DFT results

Crystal  Symmetry  Case  Functional  Result
MgRbAs  P4/nmm  temperature: 300  self-consistent phonons (a learned potential corrected by PBEsol, on DFT's structure as the potential relaxed it when warm)  SCPH phonon entropy at 300 K using a machine-learned potential corrected to PBEsol 116.1 J/(mol K); temperature above which SCPH gives no imaginary phonon modes (PBEsol-corrected potential) 0.0 K
CuTaBa₃As₄  P2₁2₁2₁  temperature: 300  self-consistent phonons (a learned potential corrected by PBEsol, on DFT's structure as the potential relaxed it when warm)  SCPH phonon entropy at 300 K using a machine-learned potential corrected to PBEsol 380.7 J/(mol K); temperature above which SCPH gives no imaginary phonon modes (PBEsol-corrected potential) 0.0 K; anharmonicity measure σ at 300 K excluding zero-point motion (SCPH, PBEsol-corrected potential) 0.26
lithium aluminum disulfide (LiAlS₂)  P2₁2₁2₁  temperature: 300  self-consistent phonons (a learned potential corrected by PBEsol, on DFT's structure as the potential relaxed it when warm)  SCPH phonon entropy at 300 K using a machine-learned potential corrected to PBEsol 96.4 J/(mol K); temperature above which SCPH gives no imaginary phonon modes (PBEsol-corrected potential) 0.0 K
InMg₄Li  Amm2  temperature: 300  self-consistent phonons (a learned potential corrected by PBEsol, on DFT's structure as the potential relaxed it when warm)  SCPH phonon entropy at 300 K using a machine-learned potential corrected to PBEsol 199.2 J/(mol K); temperature above which SCPH gives no imaginary phonon modes (PBEsol-corrected potential) 0.0 K
Al₇Li  Fm3̄m  temperature: 300  self-consistent phonons (a learned potential corrected by PBEsol, on DFT's structure as the potential relaxed it when warm)  SCPH phonon entropy at 300 K using a machine-learned potential corrected to PBEsol 206.4 J/(mol K); temperature above which SCPH gives no imaginary phonon modes (PBEsol-corrected potential) 0.0 K
NbTi₄C₄N  R3̄m  temperature: 300  self-consistent phonons (a learned potential corrected by PBEsol, on DFT's structure as the potential relaxed it when warm)  SCPH phonon entropy at 300 K using a machine-learned potential corrected to PBEsol 137 J/(mol K); temperature above which SCPH gives no imaginary phonon modes (PBEsol-corrected potential) 0.0 K
Cs2NaAlF6  Fm-3m  temperature: 300  self-consistent phonons (a learned potential corrected by PBEsol, on DFT's structure as the potential relaxed it when warm)  SCPH phonon entropy at 300 K using a machine-learned potential corrected to PBEsol 291 J/(mol K); temperature above which SCPH gives no imaginary phonon modes (PBEsol-corrected potential) 0.0 K
BiAg₂NaCl₆  R3̄  temperature: 300  self-consistent phonons (a learned potential corrected by PBEsol, on DFT's structure as the potential relaxed it when warm)  SCPH phonon entropy at 300 K using a machine-learned potential corrected to PBEsol 446 J/(mol K); temperature above which SCPH gives no imaginary phonon modes (PBEsol-corrected potential) 0.0 K